DFT results

[DFT-PBE] ZnSnTeO₆ (P312, No. 149): magnetic moment per formula unit = 0.00 μB
[DFT-r2SCAN] La₂H₂Se (P-3m1, No. 164): magnetic moment per formula unit = 0.00 μB
[DFT-PBE] WCr (Pm-3m, No. 221): magnetic moment per formula unit = 0.00 μB
[WC] HfVSe₄ (Cmmm, No. 65) (remark: another spin order may be lower): magnetic moment per formula unit = 1.09 μB
[r²SCAN+rVV10] Bi₃SbS₆ (P2₁/m, No. 11): magnetic moment per formula unit = 0.00 μB
[DFT-PBEsol] CoZnOTe (P3m1, No. 156) (remark: another spin order may be lower): magnetic moment per formula unit = 2.41 μB
[r²SCAN+rVV10] CsCrTe₂ (R-3m, No. 166): magnetic moment per formula unit = 0.00 μB
[DFT-r2SCAN] Ba₂MnWO₈ (I-4, No. 82) (remark: the magnetic order is undecided): magnetic moment per formula unit = 1.00 μB
[r²SCAN+rVV10] LiBeSb (P6₃mc, No. 186): magnetic moment per formula unit = 0.00 μB
[r²SCAN+rVV10] In₂AlAs₃ (I-4m2, No. 119): magnetic moment per formula unit = 0.00 μB
[r²SCAN+rVV10] Cs₃AgAu₂Sb₂ (C2/m, No. 12): magnetic moment per formula unit = 0.00 μB
[DFT-r2SCAN] TlAgMnSnBr₆ (R3, No. 146) (remark: another spin order may be lower): magnetic moment per formula unit = 5.0 μB